Simulation summary

According to DFT (r2SCAN), CoPt2Ge4 (C2/m) has an elastic tensor component C46 of 25.6 GPa.
According to r2SCAN+rVV10, Cu2HgSnTe2S2 (Fmm2) has an elastic tensor component C11 of 102 GPa, an elastic tensor component C12 of 30.5 GPa, an elastic tensor component C13 of 49.3 GPa, an elastic tensor component C22 of 90.8 GPa, an elastic tensor component C23 of 52.3 GPa and an elastic tensor component C33 of 79.1 GPa.
According to r2SCAN+rVV10, Sc4BiSb2Te (P2/m) has an elastic tensor component C44 of 56.6 GPa, an elastic tensor component C55 of 56.8 GPa, an elastic tensor component C66 of 43.3 GPa, an elastic tensor component C15 of -19.4 GPa, an elastic tensor component C25 of 19.3 GPa and an elastic tensor component C35 of -0.3 GPa.
At the DFT (r2SCAN) level, orthorhombic Nb₂Co₃Ru₃ (No. 47) shows an elastic tensor component C44 of 143 GPa, an elastic tensor component C55 of 161 GPa and an elastic tensor component C66 of 166 GPa.
According to DFT (r2SCAN), cubic Co₃SnB (No. 221) has an elastic tensor component C11 of 383 GPa, an elastic tensor component C12 of 91.2 GPa and an elastic tensor component C44 of 73.0 GPa.
According to DFT (r2SCAN), monoclinic Sr₄RhPd (No. 15) has an elastic tensor component C46 of 2.7 GPa.
According to DFT (r2SCAN), AlIrF6 (R-3) has an elastic tensor component C15 of -21.8 GPa.
According to DFT (r2SCAN), monoclinic Co₂Al₉ (No. 14) has an elastic tensor component C11 of 230 GPa, an elastic tensor component C12 of 64.0 GPa, an elastic tensor component C13 of 48.2 GPa, an elastic tensor component C22 of 231 GPa, an elastic tensor component C23 of 62.9 GPa and an elastic tensor component C33 of 237 GPa.
According to DFT (r2SCAN), orthorhombic Ca₂NiPtP₂ (No. 26) has an elastic tensor component C44 of 75.1 GPa, an elastic tensor component C55 of 44.8 GPa and an elastic tensor component C66 of 26.9 GPa.
At the r2SCAN+rVV10 level, monoclinic Ba₂GeBiAs (No. 11) shows an elastic tensor component C44 of 15.6 GPa, an elastic tensor component C55 of 5.3 GPa, an elastic tensor component C66 of 10.5 GPa, an elastic tensor component C15 of -0.3 GPa, an elastic tensor component C25 of 0.4 GPa and an elastic tensor component C35 of 1.6 GPa.
According to DFT (r2SCAN), rhombohedral ScZrMnCo₃ (No. 160) has an elastic tensor component C11 of 233 GPa, an elastic tensor component C12 of 101 GPa, an elastic tensor component C13 of 79.6 GPa, an elastic tensor component C33 of 205 GPa, an elastic tensor component C44 of 44.9 GPa and an elastic tensor component C14 of 23.0 GPa.
At the r2SCAN+rVV10 level, monoclinic Ba₂SiSe₃S (No. 11) shows an elastic tensor component C44 of 21.7 GPa, an elastic tensor component C55 of 21.0 GPa, an elastic tensor component C66 of 6.9 GPa, an elastic tensor component C15 of -16.5 GPa, an elastic tensor component C25 of 2.3 GPa and an elastic tensor component C35 of -0.3 GPa.
According to DFT (r2SCAN), rhombohedral Th₃N₄ (No. 166) has an elastic tensor component C11 of 288 GPa, an elastic tensor component C12 of 175 GPa, an elastic tensor component C13 of 95.5 GPa, an elastic tensor component C33 of 176 GPa, an elastic tensor component C44 of 69.6 GPa and an elastic tensor component C14 of 41.5 GPa.
At the DFT (r2SCAN) level, monoclinic Sc₈Co₂Ru (No. 12) shows an elastic tensor component C44 of 21.1 GPa, an elastic tensor component C55 of 28.2 GPa, an elastic tensor component C66 of 26.2 GPa, an elastic tensor component C15 of -1.9 GPa, an elastic tensor component C25 of 4.5 GPa and an elastic tensor component C35 of -7.5 GPa.
At the r2SCAN+U level, triclinic MnCr₂VO₆ (No. 1) shows an elastic tensor component C44 of 103 GPa, an elastic tensor component C55 of 99.6 GPa, an elastic tensor component C66 of 91.7 GPa, an elastic tensor component C14 of -3.8 GPa, an elastic tensor component C15 of 4.4 GPa and an elastic tensor component C16 of -2.6 GPa.
At the DFT (r2SCAN) level, orthorhombic Sc₂Rh₂Ga (No. 71) shows an elastic tensor component C44 of 14.2 GPa, an elastic tensor component C55 of 30.1 GPa and an elastic tensor component C66 of 51.4 GPa.